| formula | symmetry | method | result |
|---|---|---|---|
| Mn₂SiB₂ | Cmmm | r²SCAN | cell volume V 90.90 Å³; number of atoms in the cell 10 |
| Y₃In₂GaN₆ | P4mm | GGA-PBE | cell volume V (Z = 1) 162.9 Å³; volume per atom 13.57 Å³ |